Calculated properties

Calculations on Sc8NiSn2 (C2/m) with DFT (r2SCAN) yield an electrons per atom (filled shells, Sn 5p) of 3.5 and a band centre from the Fermi level (filled shells, Sn 5p) of -2.69 eV.
With r2SCAN+rVV10, we obtain for RbLuTe4 (P4/nbm) an electrons per atom (filled shells, Rb 4p) of 6.0, a band centre from the valence band top (filled shells, Rb 4p) of -12.12 eV, an electrons per atom (filled shells, Lu 5d) of 2.0, an electrons per atom (filled shells, Lu 4f) of 14, a band centre from the valence band top (filled shells, Lu 4f) of -5.87 eV and an electrons per atom (filled shells, Te 5s) of 1.8.